r2SCAN meta-GGA gives Mg7In4 (P-6m2) (remark: metallic, and in good metals electrons carry most of the heat) a bulk over shear modulus of 1.94, a longitudinal sound speed of 4.33 km/s, a transverse sound speed of 2.39 km/s, a mean sound speed of 2.67 km/s, a Debye temperature of 277 K and a minimum lattice thermal conductivity of 0.62 W/(m K).